crystal  symmetry  theory  result
orthorhombic Hf₃N₄ (hafnium(IV) nitride)  Imma, No. 74  GGA-PBEsol  volume of the unit cell (Z = 8) 731.4 Å³; volume per atom 13.06 Å³
ScWV4  F-43m  r²SCAN  volume of the unit cell 360.7 Å³; number of formula units Z 4
Mn2AlB2 MAB phase  Cmmm  r²SCAN  volume of the unit cell 89.08 Å³; number of atoms in the cell 10; volume per atom 8.908 Å³
monoclinic CuCdAlSe₃  Cm, No. 8  SG4  volume of the unit cell (Z = 2) 280.4 Å³; volume per atom 23.37 Å³